Crystal  Space group  Method  Magnetic moment per formula unit [μB]
D03 Fe3Ga  Fm-3m  DFT (PBEsol)  5.9